With r²SCAN, we obtain for NbV2C2 (R-3m) a superconducting gap of 0.073 meV, a London penetration depth of 49 nm, a coherence length of 910 nm, a Sommerfeld coefficient with phonon enhancement of 8.2 mJ/(K² mol of formula units), a states of both spins at Fermi level of 0.50 per eV per atom and a plasma energy of 4.8 eV.